Computed values

Crystal & Space group & Case & Functional & Remark & Result \\
\hline
tetragonal Nb5W4Co & P4/mmm & - & SevenNet-l3i5 (machine-learned potential) & without LO-TO splitting & highest optical phonon frequency at Γ 215 cm^-1 \\
rhombohedral Al2O3 & R-3c & V_O-mediated F_O diffusion, corundum, 1+ charge state & r²SCAN & At the highest saddle the closed shell isn't the lowest electronic state & migration barrier in all three dimensions 4.71 eV; maximum E_saddle among steps that move the dopant 4.49 eV \\
triclinic CaInGaTe2S2 & P1 & - & r²SCAN & - & lowest optical-branch frequency at the BZ center (negative for an imaginary mode) 60.31 cm^-1; mean clamped-ion dielectric constant 6.098; orientationally averaged refractive index in the long-wavelength limit 2.469 \\
hexagonal Na2MgSn & P63/mmc & at T = 300 K & r²SCAN & - & κL,a 2.9 W/m·K; lattice thermal conductivity κl in the b direction 2.9 W/m·K; c-axis phonon thermal conductivity kph 1.5 W/m·K \\
monoclinic Zr2V3Si4 & P21/c & - & r²SCAN & - & mean imaginary dielectric constant ε₂ due to interband transitions at wavelengths of 800 to 2500 nm 38 \\
tetragonal PbGe5 & P-4m2 & - & GGA-PBEsol & metallic, and in good metals electrons carry most of the heat; the lattice part leaves out scattering by electrons, so may be too high & lowest optical-branch frequency at the BZ center (negative for an imaginary mode) 24.38 cm^-1; κl,avg (300 K) 7.217 W/m·K; basal-plane (⊥ c) lattice thermal conductivity at T = 300 K 9.064 W/m·K; lattice thermal conductivity parallel to c (300 K) 3.524 W/m·K; orientation-averaged phonon thermal conductivity at 300 K for isotopically pure material 7.525 W/m·K \\
Sb (0001)/wurtzite-type ZnO (10−10) interface & - & - & r2SCAN+rVV10 & this method failed a lab check: a work of adhesion's change between two substrates & ideal work of separation 0.57 J/m²; adhesion work (no more than twice the surface energy of the metal) 0.57 J/m²; contact angle 24 deg \\
tetragonal HfNi2Al5 & I4/mmm & - & AM05 & - & mean atomic volume 14.2 Å³/atom \\
monoclinic Ac2MgNpS6 & P21/c & - & r2SCAN+rVV10 & - & average partial charge on magnesium by Bader partitioning 1.71 e; average partial charge on actinium by Bader partitioning 2.11 e; average partial charge on neptunium by Bader partitioning 2.01 e; average partial charge on sulfur by Bader partitioning -1.32 e \\
triclinic C26H20O4 & P-1 & - & r2SCAN+rVV10 & - & elastic tensor component C44 5.5 GPa; elastic tensor component C55 7.9 GPa; elastic tensor component C66 7.4 GPa; elastic tensor component C14 -0.1 GPa; elastic tensor component C15 -1.3 GPa; elastic tensor component C16 1.5 GPa \\
monoclinic Sr2PtGa2 & C2/m & - & r²SCAN & - & ħω_p (intraband, unscreened) 3.25 eV; lowest bare plasma energy over all polarisations 1.98 eV; energy of the lowest plasmon mode 11.54 eV; −ε1/ε2 at 633 nm 0.57; solar-weighted absorptance of an optically thick sample 39 %; visible transmittance T_vis at a film thickness of 10 nm 40 % \\
tetragonal YBi2O4Se & P4/mmm & - & HSE & - & calculated electronic band gap 0.00 eV \\
monoclinic Bi3O4Cl & C2/c & - & r2SCAN+D4 & - & calculated Eg^dir 3.04 eV \\
trigonal WTiSi2C4 & P3m1 & ordered, space group P3m1, 10% unlike pairs & MS-B86bl & - & mean density of states in a window of roughly ±0.4 eV centred on EF 0.293 states/eV per atom \\
YAl2 & Fd-3m & (111) surface, ending in 3 Al over Y & r²SCAN & - & work function Φ 4.43 eV \\
tetragonal TbPd2Ge2 & I4/mmm & - & r²SCAN & - & real permittivity ε′ at 633 nm -4.4; imaginary permittivity ε″ at 633 nm 10 \\
tetragonal LaMnB & P4/nmm & - & r2SCAN+rVV10 & - & mean atomic volume 19.3 Å³/atom \\
orthorhombic ZrNbAs & Pmmn & - & r²SCAN & - & Zr 4d partial density of states at the Fermi level per eV per Zr atom 0.75; Nb 4d partial density of states at the Fermi level per eV per Nb atom 0.61; As 4s partial density of states at the Fermi level per eV per As atom 0.012; As 4p partial density of states at the Fermi level per eV per As atom 0.098 \\
hexagonal GdIrIn & P-62m & - & r²SCAN & - & absolute value of the nuclear quadrupole coupling constant of indium 72.2 MHz; max. NQR freq. (In) 11.8 MHz \\
monoclinic Cs2EuF5 & C2/m & - & r²SCAN & - & mean atomic volume 21.8 Å³/atom \\
tetragonal SrHfZrIr2 & I-4m2 & - & r²SCAN & - & ħω_p (intraband, unscreened) 3.32 eV; lowest bare plasma energy over all polarisations 3.06 eV; energy of the lowest plasmon mode 10.60 eV; solar-weighted absorptance of an optically thick sample 52 %; visible transmittance T_vis at a film thickness of 10 nm 30 %; energy width ΔE of the hyperbolic window 0.00 eV \\
orthorhombic ScVCo2Sb2 & Pmn21 & at T = 300 K & r²SCAN & - & κL 11 W/m·K; κ_lat without phonon-isotope scattering 11 W/m·K; κL at 100 nm grain size 6.4 W/m·K; lattice thermal diffusivity (D_lat) 4.9 mm²/s; volumetric specific heat at constant volume 2.22 MJ/(m³ K); heat-capacity-weighted relative anharmonic linewidth (% of phonon frequency) 0.53 \\
amorphous aluminum-silicon-oxygen (25 at.% Al, 12.5 at.% Si and 62.5 at.% O) & - & holes trapped by the film itself & HSE & this method failed its lab check; a learned potential made the glass; HSE06 spreads holes too much in silica & site-to-site standard deviation of the ε(+2/+1) transition level relative to the valence band maximum 0.51 eV; site-to-site standard deviation of the ε(+1/0) transition level relative to the valence band maximum 0.25 eV; site-to-site standard deviation of the ε(+2/0) transition level relative to the valence band maximum 0.36 eV \\
orthorhombic La2Ir & Pnnm & - & GGA-PBEsol & - & ΔEf -0.51 eV atom⁻¹ \\
monoclinic CuSO4 & P21/m & - & r2SCAN+rVV10 & - & rms displacement of Cu along the a axis at 298 K 0.130 Å; Cu rms displacement from equilibrium along b, ⟨u_b²⟩^(1/2), at 298 K 0.121 Å; rms displacement of Cu along c at 298 K 0.132 Å; rms displacement of S along the a axis at 298 K 0.104 Å; S rms displacement from equilibrium along b, ⟨u_b²⟩^(1/2), at 298 K 0.117 Å; rms displacement of S along c at 298 K 0.111 Å \\
hexagonal Y3AuAl3Sn2 & P-62m & - & r²SCAN & - & worst-axis ρ0λ 29.8 ×10⁻¹⁶ Ω m² \\
orthorhombic GdPoAt & Pmmn & - & r2SCAN+rVV10 shifted to the HSE06 gap & - & calculated absorption onset energy minus bandgap 0.43 eV; direct-transition absorption onset at α = 10 × 10⁴ cm⁻¹ 2.43 eV; 589 nm absorption coefficient due to k-conserving transitions 1.7 per μm; ideal solar cell efficiency for a 0.5 μm thick absorber with direct absorption only 16.9 % \\
V6CrSn & Pm-3 & - & r²SCAN & - & ΔEf -0.02 eV atom⁻¹ \\
rhombohedral ordered Sr0.5Ca0.5S & R-3m & electrons in the conduction band & r2SCAN + spin-orbit coupling & - & highest power factor normalised by the relaxation time at 300 K 11 ×10¹⁰ W/(m K² s); highest power factor normalised by the relaxation time at 600 K 29 ×10¹⁰ W/(m K² s); highest power factor normalised by the relaxation time at 900 K 53 ×10¹⁰ W/(m K² s) \\
monoclinic Ba2Ag2Sn & C2/c & - & r²SCAN & - & G 16.8 GPa; Young's modulus 43.9 GPa; Poisson's ratio σ 0.30; ρ_calc 6.54 g/cc; B 37.4 GPa; elastic anisotropy index Aᵁ 0.23 \\
trigonal Ni2IrSb6 & P-31m & - & r²SCAN & - & Ni 3d partial density of states at the Fermi level per eV per Ni atom 0.14; Ir 5d partial density of states at the Fermi level per eV per Ir atom 0.15; Sb 5s partial density of states at the Fermi level per eV per Sb atom 0.016; Sb 5p partial density of states at the Fermi level per eV per Sb atom 0.32 \\
orthorhombic GeAsSe & Pnna & at T = 300 K & r2SCAN+rVV10 & - & κL,a 4.8 W/m·K; lattice thermal conductivity κl in the b direction 5.3 W/m·K; c-axis phonon thermal conductivity kph 0.79 W/m·K \\